First-principles data

With DFT (r2SCAN), we obtain for a crystalline Pd3Ni gate on a-Al2O3, with 4.5 O/nm² at the interface (remark: a learned potential made the glass) a vacuum work function of the electrode cleaved from the insulator of 5.845 eV and an ideal work of separation with unrelaxed surfaces of 1.792 J/m^2. Calculations on a Ba3In gate on a-HfO2 with DFT (r2SCAN) (remark: a learned potential made the glass) yield a vacuum work function of the electrode cleaved from the insulator of 2.300 eV.